First-principles data

Formula; Space group; Case; Method; low-frequency dielectric constant; measured
BiNaF6; R-3, No. 148; -; r²SCAN; 4; -
TaTiFeO6; P42nm, No. 102; -; r2SCAN+U and HSE06; 57; -
Sr2Nb2O7; C2/m; -; GGA-PBEsol; 12; Sr2Nb2O7 (Cmc21): static permittivity = 48 (at 10 kHz)
Zn2GaCr3Se8; R-3m; -; r2SCAN and PBEsol+U; 16; -
NaCl-type CaSe; -; -; r²SCAN; 11; static permittivity = 7.8
SrC2N2Se2; C2/c; -; r²SCAN; 7; -
zinc-blende BP; -; -; r2SCAN+D3(BJ)-ATM; 9; static permittivity = 11 (cubic, 298 K)
Mn2MgSi4O12; C2, No. 5; -; r2SCAN+U and HSE06; 8; -
LaBaNaBr6; P3, No. 143; -; GGA-PBEsol; 10; -
CoCu2O3; Pmmn, No. 59; -; r2SCAN+U and HSE06; 11; -
NbAu3Te4; P-43m, No. 215; under biaxial strain of -2% in the (110) plane; r²SCAN; 11; -
AgAsO3; R-3, No. 148; -; r²SCAN; 12; -